sulvanite Cu<sub>3</sub>VS<sub>4</sub> (space group P-43m) by r2SCAN0 -> unit-cell volume (Z = 1) 159.3 Å³
Mg<sub>2</sub>SnGeP<sub>4</sub> (space group Pc) by r2SCAN+rVV10 -> unit-cell volume 374.1 Å³, number of formula units Z 2
ordered Ge<sub>0.75</sub>Si<sub>0.25</sub> (space group P-4m2) by PET-OMAD-S (machine-learned potential) -> unit-cell volume (4 atoms) 87.85 Å³
Ta<sub>6</sub>Cr<sub>7</sub> (space group R-3m) by DFT-PBE -> unit-cell volume (hexagonal axes) 576.5 Å³, number of atoms in the cell 39
Ga<sub>4</sub>GeSe<sub>3</sub> (space group P2/c) by SevenNet-0 (machine-learned potential) -> unit-cell volume 330.4 Å³, number of atoms in the cell 16, volume per atom 20.65 Å³
SrB<sub>6</sub> (space group Pm-3m) by vdW-DF2 -> unit-cell volume 75.04 Å³, number of atoms in the cell 7, volume per atom 10.72 Å³
Sn4TeS7 (space group P3m1) by MACE-MPA-0+D3(BJ) (machine-learned potential) -> unit-cell volume (12 atoms) 282.8 Å³
C12H14N2O3S (space group P-1) by r2SCAN+rVV10 -> unit-cell volume 585.6 Å³, number of atoms in the cell 64
ordered Cd<sub>0.5</sub>Mg<sub>0.5</sub>Mo<sub>0.5</sub>W<sub>0.5</sub>O<sub>4</sub> (space group P2) by DFT-PBE -> unit-cell volume (12 atoms) 145.1 Å³, volume per atom 12.09 Å³
GeSeS (space group P-4m2) by rev-vdW-DF2 -> unit-cell volume (Z = 2) 143.5 Å³
Cd<sub>2</sub>ZnSe<sub>3</sub> (space group Cc) by hybrid DFT (HSE06) -> unit-cell volume (Z = 8) 1291 Å³
BaCa<sub>4</sub>Mg (space group P4/mmm) by DFT (r2SCAN) -> unit-cell volume (6 atoms) 256.7 Å³